Calculations on carbon replacing antimony (C_Sb) in Ga8SbAs7 [F-43m, no. 216] (growth conditions giving the lowest defect formation energy) with r²SCAN with HSE06 band edges yield a formation energy with Fermi level in mid gap of 1.07 eV. Calculations on S vacancy in AgZnGaS3 [Cm] (site 2a at 0.5 0 0.7, in the growth that favours it most) with r²SCAN with HSE06 band edges (remark: further charges may be stable) yield a formation energy with Fermi level in mid gap of 1.45 eV. With r²SCAN+rVV10 with HSE06 band edges, we obtain for oxygen replacing nitrogen (O_N) in C20H44Li2N4 [P-1, no. 2] (Wyckoff position 2i (0.11, 0.59, 0.21), chemical potentials set by the decomposition products) a formation energy with Fermi level in mid gap of 1.62 eV. With r²SCAN with HSE06 band edges, we obtain for nitrogen replacing sulfur (N_S) in AgCu2PS4 [Pmn21, no. 31] (at (0, 0.13, 0.59) on Wyckoff site 2a, growth optimized to form this defect) (remark: further charges may be stable) a formation energy with Fermi level in mid gap of 1.49 eV. Calculations on an indium vacancy (V_In) in stannite CuZn2InS4 [I-42m, no. 121] (growth conditions giving the lowest defect formation energy) with r²SCAN with HSE06 band edges yield a formation energy with Fermi level in mid gap of 1.91 eV. Calculations on a selenium vacancy (V_Se) in In2TeSe4 [I4/m, no. 87] (growth conditions giving the lowest defect formation energy) with r²SCAN+rVV10 with HSE06 band edges (remark: further charges may be stable) yield a formation energy with Fermi level in mid gap of 1.69 eV. Calculations on interstitial oxygen (O_i) in Bi25GaO39 [P1, no. 1] (growth conditions giving the lowest defect formation energy) with r²SCAN with HSE06 band edges yield a formation energy with Fermi level in mid gap of 0.55 eV. With r²SCAN with HSE06 band edges, we obtain for bismuth replacing lead (Bi_Pb) in Pb3GeO5 [P21, no. 4] (at (0.48, 0.25, 0.05) on Wyckoff site 2a, growth optimized to form this defect) a formation energy with Fermi level in mid gap of -0.07 eV. With r²SCAN with HSE06 band edges, we obtain for Li on Zn's site in La2ZnPdO6 [P21/c] (in equilibrium with the phases into which the crystal would decompose) (remark: further charges may be stable) a formation energy with Fermi level in mid gap of 0.15 eV. Calculations on lithium replacing zinc (Li_Zn) in Zn2GeSiP4 [I-4, no. 82] (2c position, (x, y, z) = (0, 0.5, 0.25), growth chemical potentials minimizing the defect's E_form) with r²SCAN with HSE06 band edges yield a formation energy with Fermi level in mid gap of 0.42 eV. Calculations on S on F's site in AsSF [P21/m] (in the growth that favours it most) with r²SCAN+rVV10 with HSE06 band edges yield a formation energy with Fermi level in mid gap of 0.53 eV. Calculations on Dy on Sn's site in Sn3GeO8 [Immm] (site 2a at 0 0 0, in the growth that favours it most) with r²SCAN with HSE06 band edges (remark: further charges may be stable) yield a formation energy with Fermi level in mid gap of 2.62 eV. Calculations on a lutetium vacancy (V_Lu) in Lu3Ga5O12 garnet (growth conditions giving the lowest defect formation energy) with r²SCAN with HSE06 band edges yield a formation energy with Fermi level in mid gap of 3.60 eV. Calculations on bromine replacing tellurium (Br_Te) in BiGaTe [Cm, no. 8] (at (0.25, 0, 0.68) on Wyckoff site 2a, growth optimized to form this defect) with r²SCAN+rVV10 with HSE06 band edges (remark: further charges may be stable) yield a formation energy with Fermi level in mid gap of 0.69 eV. Calculations on Mg on Al's site in ZnAl2GeN4 [I-42m] (in equilibrium with the phases into which the crystal would decompose) with r²SCAN with HSE06 band edges (remark: further charges may be stable) yield a formation energy with Fermi level in mid gap of 1.21 eV. Calculations on Nd on Hg's site in Mg4HgS5 [R3m] (in the growth that favours it most) with r²SCAN with HSE06 band edges (remark: further charges may be stable) yield a formation energy with Fermi level in mid gap of 1.22 eV. With r²SCAN+rVV10 with HSE06 band edges, we obtain for Hg on Mg's site in MgHg2S3 [Cmc21] (in the growth that favours it most) a formation energy with Fermi level in mid gap of 0.06 eV. Calculations on interstitial Li in theta-Al2O3 [C2/m] (in the growth that favours it most) with r²SCAN with HSE06 band edges (remark: further charges may be stable) yield a formation energy with Fermi level in mid gap of 1.57 eV. With r²SCAN with HSE06 band edges, we obtain for N vacancy in Ba4MgSi2N6 [Fddd] (site 32h at 0.09 0.37 0.44, in the growth that favours it most) (remark: further charges may be stable) a formation energy with Fermi level in mid gap of 0.63 eV. Calculations on a barium vacancy (V_Ba) in Ba2B4Se13 [P21/c, no. 14] (crystallographic site 4e at (0.1, 0.1, 0.22), synthesis conditions most favoring the defect) with r²SCAN with HSE06 band edges yield a formation energy with Fermi level in mid gap of 0.27 eV. Calculations on interstitial sulfur (S_i) in lithium orthothioborate [Pnma, no. 62] (growth conditions giving the lowest defect formation energy) with r²SCAN with HSE06 band edges yield a formation energy with Fermi level in mid gap of 0.83 eV. Calculations on a lead vacancy (V_Pb) in Na2PbI4 [Cmmm, no. 65] (growth conditions giving the lowest defect formation energy) with r²SCAN+rVV10 with HSE06 band edges yield a formation energy with Fermi level in mid gap of 1.64 eV. With r²SCAN+rVV10 with HSE06 band edges, we obtain for interstitial H in CsCdAsSe3 [P21/c] (in the growth that favours it most) (remark: further charges may be stable) a formation energy with Fermi level in mid gap of 1.58 eV. With r²SCAN with HSE06 band edges, we obtain for a phosphorus antisite on the indium site (P_In) in CuAu-ordered InGaP2 (growth conditions giving the lowest defect formation energy) a formation energy with Fermi level in mid gap of 1.73 eV. With r²SCAN with HSE06 band edges, we obtain for fluorine replacing oxygen (F_O) in double perovskite Sr2SmSbO6 (crystallographic site 4e at (0.18, 0.03, 0.27), synthesis conditions most favoring the defect) a formation energy with Fermi level in mid gap of 0.64 eV. Calculations on substitutional magnesium (Mg_Si) in silicon-I (growth conditions giving the lowest defect formation energy) with r²SCAN with HSE06 band edges (remark: further charges may be stable) yield a formation energy with Fermi level in mid gap of 2.94 eV. With r²SCAN with HSE06 band edges, we obtain for silicon replacing boron (Si_B) in Ba2Sc2(B2O5)(BO3)2 [C2/c, no. 15] (Wyckoff position 8f (0.05, 0.33, 0.91), at the chemical potential limit most favorable to the defect) (remark: further charges may be stable) a formation energy with Fermi level in mid gap of 0.43 eV. Calculations on Li on Ca's site in CaB4O7 [Pmn21] (in the growth that favours it most) with r²SCAN with HSE06 band edges (remark: further charges may be stable) yield a formation energy with Fermi level in mid gap of -0.90 eV. Calculations on Tb on In's site in InAlN2 [I-42d] (in equilibrium with the phases into which the crystal would decompose) with r²SCAN with HSE06 band edges yield a formation energy with Fermi level in mid gap of 0.95 eV. With r²SCAN with HSE06 band edges, we obtain for lithium replacing zinc (Li_Zn) in zinc antimonate [P42/mnm, no. 136] (growth conditions giving the lowest defect formation energy) (remark: further charges may be stable) a formation energy with Fermi level in mid gap of 1.37 eV. Calculations on Cs vacancy in Cs2Te2 [Pbam] (in the growth that favours it most) with r²SCAN+rVV10 with HSE06 band edges (remark: further charges may be stable) yield a formation energy with Fermi level in mid gap of 0.31 eV. With r²SCAN+rVV10 with HSE06 band edges, we obtain for hydrogen in an interstitial position (H_i) in K3AlP2 [P-1, no. 2] (growth conditions giving the lowest defect formation energy) (remark: further charges may be stable) a formation energy with Fermi level in mid gap of 0.37 eV.